{"compound": "GaZnY", "space_group": "No. 194", "method": "the RPA on formation and cohesion (on r2SCAN's orbitals)", "cohesive energy in the random-phase approximation [eV/atom]": 3.33, "formation energy E_f at the RPA level [eV/atom]": -0.626}
{"compound": "InTi₃N", "space_group": "No. 221", "method": "the RPA on formation and cohesion (on r2SCAN's orbitals)", "cohesive energy in the random-phase approximation [eV/atom]": 5.07}
{"compound": "BeCu₃", "space_group": "No. 123", "method": "the RPA on formation and cohesion (on r2SCAN's orbitals)", "cohesive energy in the random-phase approximation [eV/atom]": 3.27, "formation energy E_f at the RPA level [eV/atom]": -0.034}